Calculated properties

crystal & symmetry & theory & remark & result \\
\hline
CsLiZnS2 & I-4m2 & r²SCAN+SOC & - & Δ$_{SO}$ 0.10 eV; valence-band spin splitting Δ$_{v}$ 0.00 meV; conduction-electron spin splitting 0.00 meV \\
Na3IrCl7 & Cm & r²SCAN+rVV10 & - & effective DOS N$_{v}$ (T = 300 K) 8.1e+19 per cm³; spacing between the uppermost valence band and the next one of like spin 0.02 eV \\
Ag$_{2}$KCs$_{3}$Sb$_{2}$ & Pm, monoclinic & r²SCAN+rVV10 shifted to the HSE06 gap & - & static index of refraction (electronic only) 2.61; optical dielectric constant 6.81; refractive index at a wavelength of 589 nm 3.30; optical birefringence (λ → ∞) 0.364; birefringence at a wavelength of 589 nm 0.786; E$_{onset}$ (direct absorption, α = 1/μm) 1.87 eV \\
CoNi2Bi2S2 & C2/m & r²SCAN & with spin-orbit coupling & formation energy ΔE$_{cp}$ relative to the most competing phases 56 meV atom⁻¹ \\